* Y4Sb3Se [Cmmm, No. 65]: r2SCAN+rVV10 (remark: metallic, and in good metals electrons carry most of the heat) B/G 1.58, longitudinal sound velocity vL 4.66 km/s, transverse speed of sound 2.73 km/s, average elastic wave velocity vm 3.03 km/s, Debye temp. 296 K, minimum phonon thermal conductivity 0.61 W/m-K
* Zr3Co2Ga4 [P-6, No. 174]: r²SCAN (remark: metallic, and in good metals electrons carry most of the heat) B/G 1.94, longitudinal sound velocity vL 5.52 km/s, transverse speed of sound 3.05 km/s, average elastic wave velocity vm 3.40 km/s, Debye temp. 401 K, minimum phonon thermal conductivity 1.0 W/m-K
* Ba8GaN2 [C2/m, No. 12]: r2SCAN+rVV10 (remark: metallic, and in good metals electrons carry most of the heat) B/G 2.32, longitudinal sound velocity vL 1.54 km/s, transverse speed of sound 0.81 km/s, average elastic wave velocity vm 0.90 km/s, Debye temp. 72 K, minimum phonon thermal conductivity 0.13 W/m-K
* Pt5GaP [P4/mmm, No. 123]: r²SCAN (remark: metallic, and in good metals electrons carry most of the heat) B/G 3.21, longitudinal sound velocity vL 4.45 km/s, transverse speed of sound 2.09 km/s, average elastic wave velocity vm 2.35 km/s, Debye temp. 283 K, minimum phonon thermal conductivity 0.79 W/m-K
* Sc2HfAs2 [P4/mbm, No. 127]: r²SCAN (remark: metallic, and in good metals electrons carry most of the heat) B/G 1.51, longitudinal sound velocity vL 5.26 km/s, transverse speed of sound 3.12 km/s, average elastic wave velocity vm 3.46 km/s, Debye temp. 383 K, minimum phonon thermal conductivity 0.89 W/m-K
* La3Ni3Cu [Cmcm, No. 63]: r²SCAN (remark: metallic, and in good metals electrons carry most of the heat) B/G 6.11, longitudinal sound velocity vL 3.43 km/s, transverse speed of sound 1.26 km/s, average elastic wave velocity vm 1.43 km/s, Debye temp. 155 K, minimum phonon thermal conductivity 0.44 W/m-K
* Y2Zn3Ga [Pmm2]: r²SCAN (remark: metallic, and in good metals electrons carry most of the heat) B/G 1.42, longitudinal sound velocity vL 4.96 km/s, transverse speed of sound 2.99 km/s, average elastic wave velocity vm 3.30 km/s, Debye temp. 362 K, minimum phonon thermal conductivity 0.82 W/m-K
* MgAg4Sn [C2/m, No. 12]: r²SCAN (remark: metallic, and in good metals electrons carry most of the heat) B/G 3.35, longitudinal sound velocity vL 3.66 km/s, transverse speed of sound 1.69 km/s, average elastic wave velocity vm 1.91 km/s, Debye temp. 214 K, minimum phonon thermal conductivity 0.56 W/m-K
* Sr5Cu2O8 [I4/mmm, No. 139]: r²SCAN B/G 2.23, longitudinal sound velocity vL 5.60 km/s, transverse speed of sound 2.97 km/s, average elastic wave velocity vm 3.32 km/s, Debye temp. 409 K, minimum phonon thermal conductivity 1.1 W/m-K
* La3FeGaS7 [P63]: r²SCAN B/G 2.28, longitudinal sound velocity vL 4.50 km/s, transverse speed of sound 2.36 km/s, average elastic wave velocity vm 2.64 km/s, Debye temp. 277 K, minimum phonon thermal conductivity 0.64 W/m-K
* CuAgZn [P4/nmm, No. 129]: r²SCAN (remark: metallic, and in good metals electrons carry most of the heat) B/G 3.49, longitudinal sound velocity vL 4.23 km/s, transverse speed of sound 1.93 km/s, average elastic wave velocity vm 2.17 km/s, Debye temp. 268 K, minimum phonon thermal conductivity 0.77 W/m-K
* CdPdPt2O6 [Cmmm, No. 65]: r²SCAN B/G 2.93, longitudinal sound velocity vL 5.57 km/s, transverse speed of sound 2.70 km/s, average elastic wave velocity vm 3.03 km/s, Debye temp. 398 K, minimum phonon thermal conductivity 1.2 W/m-K
* KTi(SO4)2·H2O [P2_1/m, No. 11]: r2SCAN+U B/G 1.63, longitudinal sound velocity vL 5.13 km/s, transverse speed of sound 2.98 km/s, average elastic wave velocity vm 3.31 km/s, Debye temp. 430 K, minimum phonon thermal conductivity 1.2 W/m-K
* ScTiRu2 [Fm-3m]: r²SCAN (remark: metallic, and in good metals electrons carry most of the heat) B/G 2.24, longitudinal sound velocity vL 6.16 km/s, transverse speed of sound 3.26 km/s, average elastic wave velocity vm 3.64 km/s, Debye temp. 437 K, minimum phonon thermal conductivity 1.1 W/m-K
* Sc4Cu2AuGa [R-3m, No. 166]: r²SCAN (remark: metallic, and in good metals electrons carry most of the heat) B/G 2.28, longitudinal sound velocity vL 4.88 km/s, transverse speed of sound 2.57 km/s, average elastic wave velocity vm 2.87 km/s, Debye temp. 326 K, minimum phonon thermal conductivity 0.81 W/m-K
* ZrVI6 [P-31m]: r2SCAN+U+rVV10 B/G 1.58, longitudinal sound velocity vL 2.19 km/s, transverse speed of sound 1.28 km/s, average elastic wave velocity vm 1.42 km/s, Debye temp. 126 K, minimum phonon thermal conductivity 0.24 W/m-K